## BaAuInGe$_{2}$ (space group I4mm, tetragonal)
r2SCAN results
EFG V$_{zz}$ (Ba): 1.94 ×10²¹ V/m²
barium electric field gradient (EFG) asymmetry parameter: 0.00
absolute value of the nuclear quadrupole coupling constant of barium: 11.1 MHz
highest NQR transition frequency for Ba: 5.54 MHz
EFG V$_{zz}$ (In): -6.02 ×10²¹ V/m²
indium electric field gradient (EFG) asymmetry parameter: 0.00

## Cu$_{4}$AgZn$_{8}$ (space group I4/mmm, tetragonal)
r2SCAN results
EFG V$_{zz}$ (Cu): -3.73 ×10²¹ V/m²
copper electric field gradient (EFG) asymmetry parameter: 0.20
absolute value of the nuclear quadrupole coupling constant of copper: 19.8 MHz
highest NQR transition frequency for Cu: 9.97 MHz
EFG V$_{zz}$ (Ag): -0.56 ×10²¹ V/m²
silver electric field gradient (EFG) asymmetry parameter: 0.00

## ScTiNi4 (space group F-43m)
r2SCAN results
EFG V$_{zz}$ (Sc): 0.00 ×10²¹ V/m²
EFG V$_{zz}$ (Ti): 0.00 ×10²¹ V/m²
EFG V$_{zz}$ (Ni): -3.40 ×10²¹ V/m²
nickel electric field gradient (EFG) asymmetry parameter: 0.00
absolute value of the nuclear quadrupole coupling constant of nickel: 13.3 MHz
highest NQR transition frequency for Ni: 6.66 MHz

## GaSnF$_{4}$ (space group C2/m, monoclinic)
r2SCAN results
EFG V$_{zz}$ (Ga): -11.1 ×10²¹ V/m²
gallium electric field gradient (EFG) asymmetry parameter: 0.06
absolute value of the nuclear quadrupole coupling constant of gallium: 45.8 MHz
highest NQR transition frequency for Ga: 22.9 MHz
EFG V$_{zz}$ (Sn): -14.5 ×10²¹ V/m²
tin electric field gradient (EFG) asymmetry parameter: 0.41

## Sr$_{2}$RhPdGa$_{4}$ (space group Amm2, orthorhombic)
r2SCAN results
EFG V$_{zz}$ (Rh): 7.11 ×10²¹ V/m²
rhodium electric field gradient (EFG) asymmetry parameter: 0.16
EFG V$_{zz}$ (Pd): 7.94 ×10²¹ V/m²
palladium electric field gradient (EFG) asymmetry parameter: 0.26
absolute value of the nuclear quadrupole coupling constant of palladium: 127 MHz
highest NQR transition frequency for Pd: 37.5 MHz

## FrNp$_{3}$O$_{9}$ (space group P$\bar{1}$, triclinic)
r2SCAN+U results
EFG V$_{zz}$ (Fr): 12.4 ×10²¹ V/m²
francium electric field gradient (EFG) asymmetry parameter: 0.17

## TaFeSi (space group P$\bar{6}$2m, hexagonal)
r2SCAN results
EFG V$_{zz}$ (Ta): 6.04 ×10²¹ V/m²
tantalum electric field gradient (EFG) asymmetry parameter: 0.78
absolute value of the nuclear quadrupole coupling constant of tantalum: 463 MHz
highest NQR transition frequency for Ta: 92.7 MHz
EFG V$_{zz}$ (Fe): -1.50 ×10²¹ V/m²
iron electric field gradient (EFG) asymmetry parameter: 0.81

## CuAu$_{5}$Ga$_{2}$ (space group Pbam, orthorhombic)
r2SCAN results
EFG V$_{zz}$ (Cu): 2.17 ×10²¹ V/m²
copper electric field gradient (EFG) asymmetry parameter: 0.76
absolute value of the nuclear quadrupole coupling constant of copper: 11.5 MHz
highest NQR transition frequency for Cu: 6.30 MHz
EFG V$_{zz}$ (Ga): 8.71 ×10²¹ V/m²
gallium electric field gradient (EFG) asymmetry parameter: 0.29

## Fe$_{2}$Rh$_{4}$ZnGa (space group P4/mmm, tetragonal)
r2SCAN results
EFG V$_{zz}$ (Rh): -1.23 ×10²¹ V/m²
rhodium electric field gradient (EFG) asymmetry parameter: 1
EFG V$_{zz}$ (Zn): 0.04 ×10²¹ V/m²
zinc electric field gradient (EFG) asymmetry parameter: 0.00
absolute value of the nuclear quadrupole coupling constant of zinc: 0.124 MHz
highest NQR transition frequency for Zn: 0.037 MHz

## Ag$_{3}$PSe$_{4}$ (space group Pmn2$_{1}$, orthorhombic)
r2SCAN results
EFG V$_{zz}$ (P): -0.084 ×10²¹ V/m²
phosphorus electric field gradient (EFG) asymmetry parameter: 0.59

## LaNiIrSn$_{2}$ (space group P4/nmm, tetragonal)
r2SCAN results
EFG V$_{zz}$ (La): 0.14 ×10²¹ V/m²
lanthanum electric field gradient (EFG) asymmetry parameter: 0.00
absolute value of the nuclear quadrupole coupling constant of lanthanum: 0.719 MHz
highest NQR transition frequency for La: 0.154 MHz
EFG V$_{zz}$ (Ni): -1.74 ×10²¹ V/m²
nickel electric field gradient (EFG) asymmetry parameter: 0.00

## BaAg$_{5}$In$_{2}$ (space group Immm, orthorhombic)
r2SCAN results
EFG V$_{zz}$ (Ba): -5.52 ×10²¹ V/m²
barium electric field gradient (EFG) asymmetry parameter: 0.31
absolute value of the nuclear quadrupole coupling constant of barium: 31.5 MHz
highest NQR transition frequency for Ba: 16.0 MHz
EFG V$_{zz}$ (In): -12.0 ×10²¹ V/m²
indium electric field gradient (EFG) asymmetry parameter: 0.47